Calculated properties

r²SCAN predicts that rhombohedral LiNbF6 (R-3, no. 148) has a unit cell volume (hexagonal axes, Z = 3) of 322.1 Å³.
r²SCAN predicts that tetragonal Co8Pd (I4/mmm, no. 139) has a unit cell volume of 204.7 Å³ and a number of formula units Z of 2.